WC gives LiAlC4N4 (P-43m) a wavenumber of the lowest-lying optical phonon at the Brillouin zone centre (negative if imaginary) of 49.65 cm-1. r2SCAN+rVV10 predicts that La<sub>4</sub>MnSe<sub>7</sub> (Cm) has a mean-field estimate of the ordering temperature of 19 K and a Θ<sub>CW</sub> of -23 K.